| compound | functional | resistivity of a square wire of width 8 nm at 300 K [uOhm cm] |
|---|---|---|
| Pd | PBEsol | 15.2 |